Calculated properties

PBEsol run on rock-salt HfN (Fm-3m) finished: cell volume V = 90.97 Å³, number of atoms in the cell = 8
PET-MAD-S 1.6 (machine-learned potential) run on CuGaTeS (Cc, no. 9) finished: cell volume V (Z = 4) = 362.5 Å³
SevenNet-l3i5 (machine-learned potential) run on TaRh2Al (I4/mmm) finished: cell volume V (8 atoms) = 120.4 Å³
r2SCAN run on Sn2Ge3Se6 (C2) finished: cell volume V (22 atoms) = 560.9 Å³, volume per atom = 25.50 Å³
PBEsol run on ScAlPAs (Cc, no. 9) finished: cell volume V (Z = 4) = 381.1 Å³
PBEsol run on NbZr2O6 (I4/mmm) finished: cell volume V (Z = 2) = 190.4 Å³, volume per atom = 10.58 Å³
PBEsol run on FePd₃B₄ (Cm, no. 8) finished: cell volume V (Z = 2) = 159.9 Å³
PBEsol run on MnPtAgGe (F-43m, no. 216) finished: cell volume V = 244.4 Å³, number of formula units Z = 4